Computed values

r2SCAN meta-GGA gives Ca(ClO4)2 (P-42m) a net magnetization of 0.0 Bohr magnetons per atom.
DFT (PBE) predicts that monoclinic iron vanadate (P2/c) has a net magnetization of 0.0 Bohr magnetons per atom.
DFT (PBEsol) gives the hexagonal Ni3Hf(0001) surface (P63/mmc) (6.4 Å film) a calculated electronic band gap of 0.0 eV.
DFT (PBEsol) predicts that trigonal SnSi3 (P3m1) (-2.4% biaxial strain in the (0001) plane) has an atomic volume of 22 Å³ per atom.
r2SCAN meta-GGA predicts that Sm2Rh2In (P4/mbm) (element: H) has an average binding energy of inserted H of 0.51 eV.
HSE06 hybrid DFT gives monoclinic NbAgO2F2 (Pc) a calculated electronic band gap of 4.0 eV.
r2SCAN+rVV10 fit to orders, mean field predicts that rhombohedral CoTlBr3 (R-3c) has a MFA antiferromagnetic transition temperature T_N by energy-mapping analysis of 477 K.
DFT (PBEsol) predicts that Os2Be (I4/mmm) has a density ρ of 18.26 g/cm3 and a D(E_F) of 0.59 per eV per atom.
MACE-MPA-0 (machine-learned potential) predicts that hexagonal Cu6RhAl (P-6m2) has an atomic volume of 13 Å³ per atom.
r2SCAN meta-GGA gives tetragonal Os2SrRb2O7 (I4/mmm) an atomic volume of 14 Å³ per atom.
r2SCAN meta-GGA predicts that BaAuTlPb2 (I4mm) has an atomic volume of 31 Å³ per atom.
r2SCAN, from the Fermi surface gives hexagonal CdRhLa (P-62m) a mean plasma frequency of 3.36 eV.
PBE+U gives orthorhombic V2LiRb3O7 (C2221) a highest spin moment of any atom of 0.000 μ_B.
DFT-LDA gives Mg2InGaO5 (P63/mmc) (remark: doubtful: it includes the strain energy of another functional's geometry) a ΔE_f of -2.3 eV atom⁻¹.
MACE-MPA-0 (machine-learned potential) predicts that orthorhombic Ti2PbCaO6 (Pmm2) (remark: doubtful: it relaxed to a cell whose proportions differ from the given one's by over 8%) has a Hill shear modulus of 41.97 GPa and a polycrystalline Young's modulus (Hill) of 106.8 GPa.
r2SCAN meta-GGA predicts that NiBe3 (I4/mmm) has a density ρ of 4.26 g/cm3, a ΔE vs. competing phases of 12 meV/atom, an E_coh per atom of 4.30 eV atom⁻¹ and a D(E_F) of 0.23 per eV per atom.